First-principles data

Ba4PbBi2SnO12 (P4/m) by r2SCAN → volume of the unit cell (Z = 1) 314.8 Å³